First-principles data

Crystal, Space group, Method, Result
intermetallic La6Co2Ru, C2/m, r2SCAN, "resistivity × MFP, worst axis 34.5 ×10⁻¹⁶ Ω m²"
Ti7As2S2, Imm2, r2SCAN, "resistivity × MFP, worst axis 43.3 ×10⁻¹⁶ Ω m²"
In6SbO12, R-3, r2SCAN, "resistivity × MFP, worst axis 129 ×10⁻¹⁶ Ω m²; spin polarization P of the electric current -100 %"
intermetallic LaCuSn2, Cmcm, r2SCAN, "resistivity × MFP, worst axis 53.8 ×10⁻¹⁶ Ω m²"
intermetallic Nb6Mo5Pt, Immm, r2SCAN, "resistivity × MFP, worst axis 15.4 ×10⁻¹⁶ Ω m²"
intermetallic VNiPd6, P4/mmm, r2SCAN, "resistivity × MFP, worst axis 19.2 ×10⁻¹⁶ Ω m²"
calcium platinum indium silicide (CaPt2InSi), P4/nmm, r2SCAN, "resistivity × MFP, worst axis 20.0 ×10⁻¹⁶ Ω m²"
AgGa2Al9, P4/mmm, r2SCAN, "resistivity × MFP, worst axis 8.87 ×10⁻¹⁶ Ω m²"
ZrIrPdGa, I-4m2, r2SCAN, "resistivity × MFP, worst axis 74.2 ×10⁻¹⁶ Ω m²"
intermetallic CaLaY2, R-3m, r2SCAN, "resistivity × MFP, worst axis 19.9 ×10⁻¹⁶ Ω m²; spin polarization P of the electric current -14 %"
Ba3MgSn3, C2/m, r2SCAN, "resistivity × MFP, worst axis 404 ×10⁻¹⁶ Ω m²"
diiron silicide (Fe2Si), P-62m, r2SCAN, "resistivity × MFP, worst axis 29.8 ×10⁻¹⁶ Ω m²; spin polarization P of the electric current 59 %"